monoclinic Sr2Ti2SnO8 [C2/m, #12] was studied in DFT (PBEsol), where its volume of the conventional unit cell equals 358.4 Å³, its number of formula units Z equals 2 and its volume per atom equals 13.78 Å³.
monoclinic SnZnGe2O6 [C2/c, #15] was studied in DFT (PBEsol), where its conventional cell volume (40 atoms) equals 588.1 Å³ and its volume per atom equals 14.70 Å³.
Within r2SCAN+U, orthorhombic Li10MnO6 [Pnma, #62] is found to have a unit cell volume (68 atoms) of 598.4 Å³.
Within r2SCAN+rVV10, La8Bi3Te4Se [R-3m] is found to have a unit cell volume (hexagonal axes) of 1634 Å³, a number of formula units Z of 3 and a volume per atom of 34.04 Å³.
Within DFT (PBE), spinel CdIn2Se4 [Fd-3m, #227] is found to have a volume of the conventional unit cell of 1552 Å³ and a number of formula units Z of 8.
Within DFT (r2SCAN), B2 FeAl is found to have a unit cell volume of 23.17 Å³, a number of atoms in the cell of 2 and a volume per atom of 11.59 Å³.
Within r2SCAN+rVV10, Tl2HgSb2Te5 [R3m] is found to have a unit cell volume (hexagonal axes) of 1027 Å³ and a number of atoms in the cell of 30.
TiO2 [Ibam] was studied in rigid-ion Morse (force field), where its unit-cell volume equals 599.8 Å³ and its number of atoms in the cell equals 36.
trigonal NbVMo [P3m1, #156] was studied in hybrid DFT (HSE06), where its cell volume (3 atoms) equals 46.25 Å³.
Within r2SCAN+rVV10, monoclinic Pb3ZrTi2O12 [P2/c, #13] is found to have a cell volume V of 433.1 Å³, a number of formula units Z of 2 and a volume per atom of 12.03 Å³.
triclinic CuPuF6 [P-1, #2] was studied in r2SCAN+U, where its unit cell volume equals 118.7 Å³, its number of formula units Z equals 1 and its volume per atom equals 14.84 Å³.
orthorhombic SnTe [Pnma, #62] was studied in r2SCAN+rVV10, where its cell volume V equals 259.1 Å³ and its number of atoms in the cell equals 8.
triclinic LiSrAl3N4 [P-1, #2] was studied in DFT (r2SCAN), where its volume of the conventional unit cell (36 atoms) equals 413.3 Å³ and its volume per atom equals 11.48 Å³.
Within r2SCAN+rVV10, orthorhombic KZnAuTe2 [Cmme, #67] is found to have a cell volume V of 627.6 Å³ and a number of atoms in the cell of 20.
trigonal Pt9CdIn2 [P-3m1, #164] was studied in hybrid DFT (HSE06), where its unit cell volume (Z = 1) equals 192.4 Å³.
Within AM05, rhombohedral TiSi3C4 [R3m, #160] is found to have a volume of the conventional unit cell (hexagonal axes, 24 atoms) of 262.6 Å³ and a volume per atom of 10.94 Å³.
Within MACE-MPA-0 (machine-learned potential), hexagonal AgBSi [P6_3/mmc, #194] (remark: doubtful: it relaxed to a cell whose proportions differ from the given one's by over 8%) is found to have a conventional cell volume of 85.26 Å³ and a number of formula units Z of 2.
Within DFT (r2SCAN), tetragonal CrHfN2 [I4_1/amd, #141] is found to have a conventional cell volume of 169.0 Å³ and a number of formula units Z of 4.
Sc4Sn3 [I-43d] was studied in DFT (r2SCAN), where its volume of the conventional unit cell equals 669.8 Å³, its number of formula units Z equals 4 and its volume per atom equals 23.92 Å³.
Nb2O5 [Pbam] was studied in MACE-MPA-0 (machine-learned potential), where its conventional cell volume (14 atoms) equals 248.0 Å³.
Sb [Imma] was studied in r2SCAN+D4, where its volume of the conventional unit cell equals 122.2 Å³ and its number of atoms in the cell equals 4.
trigonal ScAgSe2 [P-3m1, #164] was studied in PET-OMAD-S (machine-learned potential), where its volume of the unit cell (Z = 1) equals 83.14 Å³.
cubic Ti5Rh3 [Im-3m, #229] was studied in DFT-LDA, where its cell volume equals 227.3 Å³, its number of formula units Z equals 2 and its volume per atom equals 14.21 Å³.
Within DFT (r2SCAN), orthorhombic FeGa2Al [Cmmm, #65] is found to have a unit cell volume of 493.8 Å³ and a number of atoms in the cell of 32.